| Formula | Space group | Functional | Remark | Result |
|---|---|---|---|---|
| Y3FeGa5 | P-62m | SevenNet-l3i5 (machine-learned potential) | - | unit-cell volume 176.6 Å³; number of atoms in the cell 9 |
| Bi4O3Te3 | R3m | r2SCAN+D3(BJ) | - | unit cell volume (hexagonal axes, Z = 3) 725.7 Å³ |
| CoNi4Cu | P4/mmm | r²SCAN | - | unit cell volume (6 atoms) 64.02 Å³ |
| Li3PtH6 | R-3c | r²SCAN | - | cell volume V (hexagonal axes, Z = 6) 541.8 Å³ |
| Cs2TiSi2Te6 | C2/m | r2SCAN+rVV10 | - | unit-cell volume 803.2 Å³; number of formula units Z 2 |
| K7NdIrTa7O24 | P1 | r2SCANh | - | unit-cell volume 503.6 Å³; number of atoms in the cell 40; volume per atom 12.59 Å³ |
| zirconium silicate (ZrSiO4) | P2 | SevenNet-l3i5+D3(BJ) (machine-learned potential) | - | unit cell volume (18 atoms) 308.5 Å³ |
| In2Ga2PSb3 | R3m | PET-OMAD-S (machine-learned potential) | - | volume of the conventional unit cell (hexagonal axes) 1402 Å³; number of formula units Z 6; volume per atom 29.22 Å³ |
| CaMn2NP | Cmcm | MACE-MPA-0 (machine-learned potential) | - | unit cell volume 258.9 Å³; number of atoms in the cell 20 |
| V4Mo3Al | P4/mmm | r²SCAN | - | cell volume V (8 atoms) 114.6 Å³; volume per atom 14.32 Å³ |
| InGa2N3 | P3m1 | PET-MAD-S 1.6+D3(BJ) (machine-learned potential) | - | unit cell volume 151.5 Å³; number of atoms in the cell 12; volume per atom 12.62 Å³ |
| La3RuGe3 | Cmcm | r²SCAN | - | unit cell volume 671.2 Å³; number of atoms in the cell 28 |
| B2 NbRu | - | PBE+rVV10L | - | volume of the unit cell (Z = 1) 31.88 Å³ |
| Rb2SrCdCl6 | Fm-3m | PBEsol+D3(BJ) | - | cell volume 1202 Å³; number of atoms in the cell 40; volume per atom 30.05 Å³ |
| LiFe2NbO6 | Fdd2 | r2SCAN+U | - | unit cell volume 868.8 Å³; number of atoms in the cell 80; volume per atom 10.86 Å³ |
| In5Sn | R32 | GGA-PBEsol | - | conventional cell volume (hexagonal axes) 466.0 Å³; number of formula units Z 3 |
| bcc indium | - | PET-MAD-S 1.6 (machine-learned potential) | - | unit cell volume 52.85 Å³; number of atoms in the cell 2 |
| NiCuIn | P3m1 | MACE-MPA-0 (machine-learned potential) | - | unit cell volume 43.85 Å³; number of formula units Z 1 |
| FeCo3Ni2 | C2/m | PET-OMat-S (machine-learned potential) | - | conventional cell volume (12 atoms) 131.6 Å³ |
| RbF | R3m | DFT-LDA | - | unit cell volume (hexagonal axes, Z = 6) 241.9 Å³ |
| K2TcI6 | Fm-3m | r2SCAN+rVV10 | - | cell volume 1397 Å³; number of atoms in the cell 36 |
| TiZr2Rh4Zn | R-3m | GGA-PBEsol | - | cell volume V (hexagonal axes) 375.4 Å³; number of formula units Z 3; volume per atom 15.64 Å³ |
| Sn3Zn4S3Se4 | R3m | PET-OMat-S (machine-learned potential) | doubtful: it relaxed to a cell whose proportions differ from the given one's by over 8% | unit cell volume (hexagonal axes, Z = 3) 1171 Å³ |
| Ta2ON2 | R-3m | r²SCAN | - | conventional cell volume (hexagonal axes, Z = 6) 352.5 Å³ |